| compound | space group | functional | volume [Å^3/atom] |
|---|---|---|---|
| Co$_{3}$Si | Pm$\bar{3}$m, no. 221 | r²SCAN | 10.9 |